Simulation summary

Task: estimate the r²SCAN result for melt-quenched amorphous tin gallium zinc oxide (Sn₀.₄₆Ga₀.₃₅Zn₀.₁₉O₁.₆₃₅) (remark: a learned potential made the glass).
Answer: ε(0) 13.9

Task: estimate the r2SCAN+rVV10 result for C26H40FeN2O2 in P-1.
Answer: enthalpy of formation -0.16 eV atom⁻¹

Task: estimate the GGA-PBEsol result for CrFeB₂ in Amm2 (remark: without LO-TO splitting).
Answer: maximum zone-center phonon frequency (no LO-TO splitting) 803 cm⁻¹

Q: What does r2SCAN + spin-orbit coupling give for Ag2ZnSiO4 in Pc (remark: The undoped crystal's own electrons and holes change the coefficient by 10 μV/K or more up to 10¹⁹ per cm³ at 900 K, and the second set's often at heavier doping and lower temperature too. Those values, of which some even have their sign reversed, hang on the gap, and on giving electrons and holes the same relaxation time. r2SCAN usually makes a gap too narrow. HSE06 gives these bands a gap of 2.18 eV; The holes are so heavy that they may hop rather than move in bands, which the calculation assumes)?
A: The Seebeck coefficient at zero doping and T = 600 K is -736 μV K⁻¹ and the Seebeck coefficient at zero doping and T = 900 K is -503 μV K⁻¹.

Q: What does r2SCAN + spin-orbit coupling give for free holes in YAl₂N₃ in Cmc2₁?
A: The (PF/τ)_max (300 K) is 8.3 ×10¹⁰ W/(m K² s), the (PF/τ)_max (600 K) is 22 ×10¹⁰ W/(m K² s) and the (PF/τ)_max (900 K) is 34 ×10¹⁰ W/(m K² s).

Q: What does GGA-PBEsol give for GaAl₂Bi₃ in P3m1 (at the lattice parameters of GaAl₂Sb₃)?
A: The elastic stiffness coefficient c44 is 19.00 GPa, the ν_VRH is 0.350, the isotropic aggregate VP is 3.596 km s⁻¹, the transverse elastic wave velocity in the polycrystal is 1.726 km s⁻¹ and the θD from elastic constants is 187.9 K.

Q: What does r2SCAN+rVV10 give for RbAuPaTe₃ in Cmcm?
A: The nearest-neighbour Au–Te distance is 2.75 Å, the nearest-neighbour Pa–Te distance is 3.09 Å and the nearest-neighbour Rb–Te distance is 3.64 Å.

Q: What does r2SCAN+rVV10 give for cubic PbSe(110) covered by orthorhombic perovskite NaMgF₃(001)?
A: The separation work is 0.35 J/m^2, the shortest interatomic distance across the interface is 2.77 Å and the interface dipole potential is -0.06 eV.

Q: What does HSE06 give for BaMn₃O₆ in C2/m?
A: The calculated energy gap for one spin direction is 3.33 eV.

Q: What does GGA-PBEsol give for the (0001) surface of NpPt3 in P63/mmc?
A: The WF is 4.42 eV.

Q: What does r²SCAN give for CuAgZnAl in P4mm?
A: The ρλ along the worst axis is 12.3 ×10⁻¹⁶ Ω m².

Q: What does HSE06 give for CdHg3ZnTe5 in R3m?
A: The calculated smallest valence-to-conduction band gap at the same k-point is 0.405 eV.

Q: What does HSE06 give for Hf₂SnO₆ in Pbcn?
A: The calculated smallest direct band-gap energy Eg,dir is 5.70 eV, the calculated energy gap including spin-orbit interaction is 5.70 eV, the crystal density is 8.69 g/cm3 and the decomposition energy (negative if stable) is 26 meV/atom.

Task: estimate the r²SCAN result for La₃Re₂O₁₀ in C2/m.
Answer: elastic stiffness constant C44 59.7 GPa, elastic stiffness constant C55 75.4 GPa, elastic stiffness constant C66 58.2 GPa, elastic stiffness constant C15 -17.4 GPa, elastic stiffness constant C25 0.6 GPa and elastic stiffness constant C35 3.0 GPa

Task: estimate the optB86b-vdW result for the (001) surface of MgB4 in Pnma (7.4 Å film) (remark: doubtful: it includes the strain energy of another functional's geometry).
Answer: surface energy 2.50 J/m^2

Task: estimate the r²SCAN result for monoclinic tricobalt tetraselenide.
Answer: volume-normalized absorption cross section of a small nanosphere in water (400–700 nm) 17 μm²/μm³ and volume-normalized absorption cross section of a small nanosphere in water (700–1350 nm) 4.8 μm²/μm³